DFT results

| compound | space group | method | result |
|---|---|---|---|
| V | Im-3m | LDA | conventional cell volume 25.06 Å³; number of atoms in the cell 2 |
| LiMg7 | P-6m2 | LDA | cell volume 168.7 Å³; number of atoms in the cell 8 |
| Cs3Ag2BaBr9 | P-3m1 | r2SCAN+rVV10 | cell volume V (Z = 1) 537.3 Å³ |
| As2Ba8Pd | C2/m | r2SCAN | cell volume V 1079 Å³; number of formula units Z 2 |
| IrPdNi2Ge4 | Pm | SevenNet-0 (machine-learned potential) | cell volume V 119.8 Å³; number of atoms in the cell 8 |
| Cd2HgS2Se | Cmc21 | r2SCAN+rVV10 | volume of the unit cell 631.0 Å³; number of formula units Z 4; volume per atom 26.29 Å³ |
| PbMgSe2 | P3m1 | rev-vdW-DF2 | cell volume V 115.7 Å³; number of atoms in the cell 4; volume per atom 28.93 Å³ |
| CrO3Sm | Pnma | optB86b-vdW | cell volume V 224.8 Å³; number of formula units Z 4 |
| NRuW | R3m | SevenNet-l3i5 (machine-learned potential) | volume of the conventional unit cell (hexagonal axes) 107.2 Å³; number of atoms in the cell 9 |
| EuTe | P63/mmc | PBE | cell volume (Z = 4) 283.0 Å³ |
| AgAuCs2Se2 | P-6m2 | r2SCAN | volume of the conventional unit cell 193.8 Å³; number of formula units Z 1; volume per atom 32.30 Å³ |
| BaK3O12W4 | Im-3m | r2SCAN | cell volume V 494.8 Å³; number of formula units Z 2 |